First-principles data

beta-pyrochlore Os2CsO6 by optB88-vdW → length of lattice vector a 10.217 Å; vs measured: a = 10.149 Å (β-pyrochlore)
GaPdLa in P-6m2 by r²SCAN → length of lattice vector a 4.468 Å, unit-cell parameter c 3.998 Å, crystal density 7.570 g/cc, average nearest-neighbor distance ⟨dNN⟩ 2.807 Å
Ta3VW4 in P4/mmm by r²SCAN → length of lattice vector a 3.193 Å, unit-cell parameter c 12.73 Å, crystal density 17.00 g/cc, average nearest-neighbor distance ⟨dNN⟩ 2.749 Å
In5Ga3As8 in Pmm2 by r²SCAN → length of lattice vector a 4.196 Å, b lattice parameter 8.392 Å, unit-cell parameter c 11.91 Å